First-principles data

- rhombohedral ScFe2Co3 (No. 160): r2SCAN meta-GGA magnetic moment per formula unit 9.83 μB
- Mn2Au4Pd3 (C2/m): HSE06 hybrid DFT (remark: not the ground state) magnetic moment per formula unit 9.40 μB
- tetragonal BaSrAg2 (No. 129): r2SCAN+rVV10 magnetic moment per formula unit 0.00 μB
- tetragonal TaNi6In (No. 123): r2SCAN meta-GGA magnetic moment per formula unit 0.00 μB
- tetragonal Nd2MnO4 (No. 139): LDA+U (remark: doubtful: the cells may be in different spin or electronic states, so their differences needn't come from the stated change; another spin order may be lower) magnetic moment per formula unit 9.49 μB
- rhombohedral Ti8C4O3 (No. 166): r2SCAN meta-GGA magnetic moment per formula unit 0.00 μB
- FeCoP (P-62m): r2SCAN meta-GGA magnetic moment per formula unit 2.08 μB
- PrAlO3 (R-3c): HSE12s (remark: other calculations of this phase find no net moment) magnetic moment per formula unit 2.0 μB
- rhombohedral CoNi4Al8 (No. 166): r2SCAN meta-GGA magnetic moment per formula unit 0.00 μB
- LaFeO3 (P4/mbm): r2SCAN meta-GGA (remark: another spin order may be lower) magnetic moment per formula unit 4.69 μB
- tetragonal FeCo2PtNi4 (No. 115): RPBE (remark: another spin order may be lower) magnetic moment per formula unit 9.28 μB
- tetragonal CsRbMnHgF6 (No. 129): r2SCAN meta-GGA (remark: another spin order may be lower) magnetic moment per formula unit 3.0 μB
- Ag16In7B8AsS32 (I-4): HSE06 hybrid DFT magnetic moment per formula unit 0.00 μB
- Rb4PdBr2 (I-42d): r2SCAN+rVV10 magnetic moment per formula unit 0.00 μB
- monoclinic Li3GdCl6 (No. 5): r2SCAN+rVV10 (remark: the magnetic order is undecided) magnetic moment per formula unit 7.0 μB
- tetragonal Tb2IrAl4Si2 (No. 139): DFT (PBE) (remark: 4f moments left out) magnetic moment per formula unit 0.00 μB
- hexagonal La3Rh6Ir3SiB5 (No. 189): r2SCAN meta-GGA magnetic moment per formula unit 0.00 μB
- triclinic Ag14Mn2Te9 (No. 2): r2SCAN+rVV10 magnetic moment per formula unit 0.00 μB
- trigonal Mn2PtNi9 (No. 164): AM05 (remark: another spin order may be lower) magnetic moment per formula unit 12.38 μB
- cubic Ba2SrIrO6 (No. 225): DFT (PBEsol) (remark: not the ground state; doubtful) magnetic moment per formula unit 2.62 μB
- MoBr2Cl (C2/c): r2SCAN meta-GGA magnetic moment per formula unit 0.00 μB
- C14H28CoN2O16P4 (P-1): r2SCAN+rVV10 magnetic moment per formula unit 3.00 μB
- hexagonal PtAs (No. 194): r2SCAN meta-GGA magnetic moment per formula unit 0.00 μB
- cubic GdNiBi (No. 216): DFT (PBE) magnetic moment per formula unit 0.00 μB